Calculated properties

1. tetragonal NpMg3N4 (I4/mmm): DFT (r2SCAN) elastic constant C11 267 GPa, elastic constant C12 115 GPa, elastic constant C13 107 GPa, elastic constant C33 272 GPa, elastic constant C44 140 GPa, elastic constant C66 123 GPa
2. monoclinic In3ScY2Te6 (C2/m), electron transport: HSE06+SOC thermopower at 600 K for a doping level of 1e+18 cm⁻³ 7 μV K⁻¹, thermopower at 600 K for a doping level of 1e+19 cm⁻³ -23 μV K⁻¹, thermopower at 600 K for a doping level of 1e+20 cm⁻³ -178 μV K⁻¹, thermopower at 600 K for a doping level of 1e+21 cm⁻³ -93 μV K⁻¹
3. monoclinic Ir2Mn (C2/m): r2SCAN+rVV10 (remark: not the ground state; doubtful: it includes the strain energy of another functional's geometry) heat of formation 0.01 eV/atom
4. monoclinic ZnCu2SiTeSe3 (Cm): DFT (r2SCAN) distance to the convex hull 30 meV per atom, cohesive energy (E_coh) 3.38 eV/atom, calculated density 5.42 g/cm³, spin-orbit-corrected formation energy per atom -0.404 eV/atom
5. ZnIn2TeS3 (P2/m), at 600 K: r2SCAN+rVV10 median vg of heat-carrying phonons along the direction of lowest κ 1.3 km/s, median relaxation time of heat-carrying phonons along the lowest-κ direction 39 ps
6. monoclinic Bi2Ca2O2S3 (C2/m), electron transport: r2SCAN+SOC thermopower at room temperature for a doping level of 1e+18 cm⁻³ -621 μV K⁻¹, thermopower at room temperature for a doping level of 1e+19 cm⁻³ -423 μV K⁻¹, thermopower at room temperature for a doping level of 1e+20 cm⁻³ -225 μV K⁻¹, thermopower at room temperature for a doping level of 1e+21 cm⁻³ -41 μV K⁻¹
7. trigonal Ga2Pd2ScLa (P-3m1): DFT-PBEsol mean atomic volume 19.4 Å3/atom
8. KPtBi (P-6m2): r2SCAN+rVV10 heat of formation -0.22 eV/atom
9. zinc-blende Si0.5Ge0.5, +1.5% axial strain in the [110] direction: DFT-PBEsol lowest optical phonon frequency at Γ (imaginary shown as negative) 399.5 cm-1, orientation-averaged phonon thermal conductivity at room temperature 107.2 W/mK, Tr(κL)/3 at room temperature with zero isotopic mass variance 148.9 W/mK
10. tetragonal AlTlCu2Se4 (I-42m): DFT (r2SCAN) lowest optical phonon frequency at Γ (imaginary shown as negative) 49.92 cm-1
11. monoclinic Rb2Cs4O (P21/m): DFT (r2SCAN) optical transmission window width above the lowest-energy plasmon 11.24 eV, spectral width of the hyperbolic region 0.00 eV, chroma 39, lightness L* 52, a* 14, b* component in CIE L*a*b* color space 36
12. orthorhombic TiSc2O5 (Cmc21): DFT (r2SCAN) (remark: signs depend on the cell's orientation) frequency-doubling coefficient d33 2.42 pm/V, frequency-doubling coefficient d31 1.20 pm/V, frequency-doubling coefficient d32 0.13 pm/V
13. triclinic C22H32Na2O16 (P-1): r2SCAN+rVV10 elastic constant C11 23.2 GPa, elastic constant C12 16.3 GPa, elastic constant C13 14.5 GPa, elastic constant C22 51.9 GPa, elastic constant C23 18.4 GPa, elastic constant C33 55.4 GPa
14. monoclinic ZnGaInO4 (P2/m), Sn–W complex (Sn_Ga–W_In), chemically ordered alloy: DFT (r2SCAN) (remark: Sn_Ga–W_In(+4) can rearrange into a lower defect; Sn_Ga–W_In(+4) may not be converged; W_In(+3) may not be converged) association energy ((Sn_Ga–W_In)•••• from Sn_Ga• + W_In•••, positive = bound) -0.76 eV
15. tetragonal Al9MgSc2 (P4/mmm): DFT (r2SCAN) heat of formation -0.30 eV/atom
16. rhombohedral chromium(III) chloride (0001)/rhombohedral Ca2Pt3O8(0001) interface: r2SCAN+rVV10 W_sep 0.543 J/m2, shortest film–substrate distance 3.03 angstrom, potential step due to the interface dipole 2.28 eV